monoclinic NiSi3 [P2_1/m]
functional: r2SCAN
ε2^inter(0.5 eV): 59
ε2^inter(0.75 eV): 44
ε2^inter(1 eV): 39
ε2^inter(1.25 eV): 31
ε2^inter(1.5 eV): 24
ε2^inter(2 eV): 23

hexagonal GaScZn [P-6m2]
functional: r2SCAN
ε2^inter(0.5 eV): 29
ε2^inter(0.75 eV): 23
ε2^inter(1 eV): 18
ε2^inter(1.25 eV): 19
ε2^inter(1.5 eV): 20
ε2^inter(2 eV): 14